Formula; Space group; Functional; Remark; Result
Ca6HfSe6S2; I4/mmm; DFT-PBEsol; -; formation energy per atom -1.93 eV per atom
LaMo3(BO3)4; R32, No. 155; r²SCAN+U; -; "E_hull 27 meV/atom; theoretical density 4.86 g/cm3"
amorphous Sn0.56In0.24Si0.12W0.08O1.96; -; r²SCAN+rVV10; a learned potential made the glass; "electronic contribution to the dielectric constant 4.03; ε_s 13.8"
Zr4SbAs2P; P-6m2; DFT-r2SCAN; -; "4s orbital population per As atom (occupied states) 1.5; occupied As 4s band centre relative to E_F -12.07 eV; 4p orbital population per As atom (occupied states) 3.7; occupied As 4p band centre relative to E_F -4.12 eV; 3p orbital population per P atom (occupied states) 3.9; occupied P 3p band centre relative to E_F -3.51 eV"